DFT results

A sheet of HfZrN2Cl2 (C2/m) (2 layers) was studied in PBE+D3(BJ), where its cleavage energy Ecl equals 0.29 J m-2.
Within PBE+D3(BJ), a free-standing 2D crystal of 6R-TaS2 (#160) (4-layer slab) is found to have a cleavage energy Ecl of 0.66 J m-2.
A free-standing 2D crystal of 2H-MoTe2 (2-layer slab) was studied in LDA, where its cleavage energy Ecl equals 0.25 J m-2.
A free-standing 2D crystal of TiSSe (#160) (3-layer slab) was studied in PBE+D3(BJ), where its cleavage energy Ecl equals 0.50 J m-2.
A free-standing 2D crystal of HfTe2 (#164) (4-layer slab) was studied in PBE+D3(BJ), where its cleavage energy Ecl equals 0.55 J m-2.
Within LDA (VWN), a free-standing 2D crystal of WS2 (#194) (1L) (remark: doubtful: it includes the strain energy of another functional's geometry) is found to have a cleavage energy Ecl of 0.22 J m-2.
A sheet of 2H-NbS2 (P63/mmc) (4 layers) was studied in PBE+D3(BJ), where its cleavage energy Ecl equals 0.55 J m-2.
A free-standing 2D crystal of TaSnSe4 (#10) (2-layer slab) was studied in r²SCAN+rVV10 (remark: doubtful: it includes the strain energy of another functional's geometry), where its cleavage energy Ecl equals 0.31 J m-2.
Within PET-MAD-S 1.6+D3(BJ) (machine-learned potential), a free-standing 2D crystal of PbSnO2 (#129) (2-layer slab) is found to have a cleavage energy Ecl of 0.40 J m-2.
Within rev-vdW-DF2, a free-standing 2D crystal of MoReS4 (#9) (2-layer slab) is found to have a cleavage energy Ecl of 0.42 J m-2.
Within MACE-MPA-0+D3(BJ) (machine-learned potential), a free-standing 2D crystal of Bi3SbSeTe5 (#8) (1L) is found to have a cleavage energy Ecl of 0.45 J m-2.
Within PBE+D3(BJ), a sheet of Zn2PI (R3m) (1 layer) is found to have a cleavage energy Ecl of 0.32 J m-2.
A sheet of Sb2STe2 (R3m) (3 layers) was studied in MACE-MPA-0+D3(BJ) (machine-learned potential), where its cleavage energy Ecl equals 0.53 J m-2.
A sheet of PbO (Pmn21) (1 layer) was studied in rev-vdW-DF2, where its cleavage energy Ecl equals 0.28 J m-2.
A free-standing 2D crystal of SnSSe (#8) (2-layer slab) was studied in PET-OMat-S+D3(BJ) (machine-learned potential), where its cleavage energy Ecl equals 0.35 J m-2.
Within PBE+D3(BJ), a free-standing 2D crystal of ordered GeAs0.5P0.5 (#8) (2-layer slab) is found to have a cleavage energy Ecl of 0.52 J m-2.